First-principles data

According to DFT (r2SCAN), Sr₂Si₅N₈ (Pmn2₁) has a largest Pockels coefficient of 0.73 pm/V, a largest n3r of 6.52 pm/V and a largest n3r over the permittivity along the field of 0.53 pm/V.

At the r2SCAN+rVV10 level, monolayer MoSSe (S side down) on an As(0001) electrode shows a unrelaxed work of separation of 0.278 J/m², a spacing of 3.32 Å, a work function of the contact of 4.36 eV and a change of vacuum level on adding the sheet of -0.461 eV.

According to SevenNet-0+D3(BJ) (machine-learned potential), GaInLi₂Te₄ (I4̄) (at p = 8 GPa) (remark: doubtful: it relaxed to a cell whose proportions differ from the given one's by over 8%) has a lowest optical phonon at the zone centre (negative if imaginary) of -26.39 cm⁻¹.

According to r2SCAN+rVV10, AmTl₃S₃ (P2₁/m) has a nearest neighbours (Am–S) of 2.77 Å and a nearest neighbours (Tl–S) of 2.91 Å.